{"formula": "hexagonal MoSe2(0001) deposited on orthorhombic Ag2SeO4(001)", "xc": "r2SCAN+rVV10 with HSE06 band edges", "valence band offset (MoSe2 relative to Ag2SeO4) [eV]": 0.900, "conduction band offset (MoSe2 relative to Ag2SeO4) [eV]": 0.267}
{"formula": "cubic CsPbCl3(110) deposited on orthorhombic CsPbBr3(010)", "xc": "r2SCAN+rVV10 with HSE06 band edges", "valence band offset (CsPbCl3 relative to CsPbBr3) [eV]": 0.206, "conduction band offset (CsPbCl3 relative to CsPbBr3) [eV]": 0.0908}